Calculated properties

* TcMnAs (space group Pnma): DFT (r2SCAN) unit cell volume 185.4 Å³, number of formula units Z 4, volume per atom 15.45 Å³
* CaIn2ZrO6 (space group R3): DFT (r2SCAN) conventional cell volume (hexagonal axes) 395.1 Å³, number of formula units Z 3
* spinel MgIn2O4 (space group Fd-3m): PBE+D3 volume of the unit cell (Z = 8) 727.6 Å³
* Ti2PdNi2 (space group P4/mbm): DFT (r2SCAN) unit cell volume 135.3 Å³, number of atoms in the cell 10
* Zn2PtO4 (space group Cmmm): DFT-PBEsol volume of the conventional unit cell 159.9 Å³, number of formula units Z 2
* LuScGaAlO6 (space group R3): DFT-PBE conventional cell volume (hexagonal axes, 30 atoms) 325.1 Å³
* Mg6HgSe3Te4 (space group R3m): hybrid DFT (HSE06) cell volume V (hexagonal axes) 1292 Å³, number of atoms in the cell 42
* Co2PdPtGe2 (space group P4mm): DFT (r2SCAN) unit cell volume (6 atoms) 82.32 Å³
* AuNiSn2 (space group P-31m): MACE-MPA-0 (machine-learned potential) cell volume 248.4 Å³, number of atoms in the cell 12
* Ag2Ga2Se3S (space group C2): r²SCANh unit cell volume (16 atoms) 381.4 Å³
* gray As: PW91 volume of the conventional unit cell (hexagonal axes, 6 atoms) 135.8 Å³
* NaLiSO4 (space group Cc): hybrid DFT (HSE06) unit-cell volume 352.5 Å³, number of atoms in the cell 28
* HgPd2Te3 (space group P-3m1): r²SCAN+rVV10 unit-cell volume (12 atoms) 293.6 Å³
* Co2FeIn (space group P4/mmm): DFT-PBEsol volume of the conventional unit cell (4 atoms) 51.13 Å³
* BaIr2Sn2 (space group P4/nmm): DFT-PBE unit cell volume 237.4 Å³, number of atoms in the cell 10
* ordered Ba2SiSe1.5S2.5 (space group P1): SevenNet-l3i5 (machine-learned potential) volume of the conventional unit cell (14 atoms) 410.3 Å³, volume per atom 29.30 Å³
* blue gold (AuIn2): DFT (r2SCAN) conventional cell volume 283.0 Å³, number of atoms in the cell 12
* Tl3VBr6 (space group P21/c): r²SCAN+U+rVV10 cell volume V 635.0 Å³, number of atoms in the cell 20, volume per atom 31.75 Å³
* ordered Mg0.5Cd0.5S0.5Te0.5 (space group R3m): PET-OMAD-S (machine-learned potential) unit-cell volume (hexagonal axes) 339.5 Å³, number of atoms in the cell 12
* CdMnAsCl (space group R3m): DFT-PBE (remark: not the ground state) conventional cell volume (hexagonal axes) 331.9 Å³, number of atoms in the cell 12
* Hf3Co4Al (space group P4/mmm): DFT (r2SCAN) volume of the unit cell (Z = 1) 118.6 Å³
* Co2LiGe (space group P4/mmm): DFT (r2SCAN) volume of the conventional unit cell 43.87 Å³, number of atoms in the cell 4
* LiTiPtIn (space group F-43m): DFT (r2SCAN) unit cell volume (Z = 4) 253.4 Å³
* ScCd2TaO6 (space group P4/mmm): MACE-MPA-0 (machine-learned potential) volume of the conventional unit cell 132.3 Å³, number of atoms in the cell 10